Simulation summary

Crystal & Symmetry & Method & Result \\
\hline
CdAl$_4$O$_7$ & C2/c & HSE06 hybrid DFT & unit cell volume (Z = 4) 584.6 Å³; volume per atom 12.18 Å³ \\
K2Na2Mn3O6 & P-1 & PBE+U & unit cell volume (Z = 1) 221.7 Å³ \\
NaInS$_2$ & R-3m & r²SCAN+rVV10 & unit cell volume (hexagonal axes, 12 atoms) 247.9 Å³; volume per atom 20.66 Å³ \\
MgCd2ZnSe4 & Cm & r2SCAN meta-GGA & unit cell volume 425.8 Å³; number of atoms in the cell 16 \\
MgZn3S2Te2 & Amm2 & HSE06 hybrid DFT & unit cell volume (16 atoms) 400.6 Å³ \\
PdSn$_3$ & Cmce & SevenNet-0 (machine-learned potential) & unit cell volume (Z = 8) 761.7 Å³; volume per atom 23.80 Å³ \\
FeAs$_2$O$_4$ & P4$_2$/mbc & r²SCAN+U+rVV10 & unit cell volume (28 atoms) 401.2 Å³ \\
V$_2$SiO$_4$ & Pmma & r²SCAN+U & unit cell volume 147.7 Å³; number of formula units Z 2 \\
Zr$_4$Ti$_2$Ni$_9$ & Cm & GGA-PBEsol & unit cell volume (Z = 2) 415.6 Å³; volume per atom 13.85 Å³ \\
LaPt$_2$ZnSi & P4/nmm & PET-MAD-S 1.6 (machine-learned potential) & unit cell volume (10 atoms) 186.7 Å³; volume per atom 18.67 Å³ \\
Ba$_2$La$_2$MnO$_6$ & I4/mmm & PET-OMat-S (machine-learned potential) & unit cell volume (22 atoms) 388.7 Å³; volume per atom 17.67 Å³ \\
YZrN$_2$ & R-3m & r2SCAN meta-GGA & unit cell volume (hexagonal axes) 157.9 Å³; number of formula units Z 3; volume per atom 13.16 Å³ \\